{"formula": "MgZnGe2O6", "sg": "R3", "xc": "PBE+D3(BJ)", "volume of the conventional unit cell (hexagonal axes, 30 atoms) [Å³]": 305.3}
{"formula": "GeSi₃", "sg": "No. 156", "xc": "GFN1-xTB (tight binding)", "volume of the conventional unit cell [Å³]": 90.22, "number of atoms in the cell": 4, "volume per atom [Å³]": 22.56}
{"formula": "Cu3GeO4", "sg": "Cm", "xc": "rVV10", "volume of the conventional unit cell [Å³]": 186.2, "number of atoms in the cell": 16}
{"formula": "WC-type molybdenum monocarbide", "xc": "DFT-r2SCAN", "volume of the conventional unit cell (2 atoms) [Å³]": 20.75, "volume per atom [Å³]": 10.38}
{"formula": "NpPd₂Si₂", "sg": "No. 139", "xc": "DFT-r2SCAN", "volume of the conventional unit cell (10 atoms) [Å³]": 174.2}
{"formula": "LaCo₂", "sg": "No. 191", "xc": "DFT-PBE", "volume of the conventional unit cell [Å³]": 57.75, "number of atoms in the cell": 3, "volume per atom [Å³]": 19.25}
{"formula": "HfZr₃O₈", "sg": "No. 1", "xc": "MACE-MPA-0 (machine-learned potential)", "volume of the conventional unit cell (12 atoms) [Å³]": 146.1}
{"formula": "Na₃LaN", "sg": "No. 123", "xc": "DFT-r2SCAN", "volume of the conventional unit cell (15 atoms) [Å³]": 444.3}